DFT results

formula	space group	method	result
CuAgZnSiTe4	I-4	PET-OMat-S (machine-learned potential)	volume of the unit cell 463.9 Å³; number of formula units Z 2
SnHf2SiO8	C2/m	DFT (r2SCAN)	volume of the unit cell 266.6 Å³; number of atoms in the cell 24
NaYbO$_2$	R-3m	DFT-PBEsol	volume of the unit cell (hexagonal axes, Z = 3) 155.9 Å³
Th$_3$Fe$_3$Sb$_4$	I-43d	DFT (r2SCAN)	volume of the unit cell 920.0 Å³; number of formula units Z 4